Simulation summary

PtZn₇Cd (Fmm2, #42) | WC | cell volume V (Z = 4) 514.6 Å³ | volume per atom 14.29 Å³
Ba2AuScO4 (P4/mmm) | DFT (r2SCAN) | cell volume V (Z = 1) 141.9 Å³
Ti2V2C3N (Cmmm) | BEEF-vdW | cell volume V 152.6 Å³ | number of formula units Z 2
TlYSe₂ (R3m, #160) | r²SCAN+rVV10 | cell volume V (hexagonal axes) 344.8 Å³ | number of formula units Z 3
YTh₂N₃ (P3̄m1, #164) | DFT (r2SCAN) | cell volume V 98.70 Å³ | number of atoms in the cell 6
MgCu₂SiSe₃Te (Cm, #8) | PET-OMat-S (machine-learned potential) | cell volume V (16 atoms) 381.5 Å³
Ca₂Ni₂₁B₆ (Fm3̄m, #225) | DFT (r2SCAN) | cell volume V (Z = 4) 1177 Å³
YGa3S6 (R-3) | DFT (r2SCAN) | cell volume V (hexagonal axes, 30 atoms) 626.1 Å³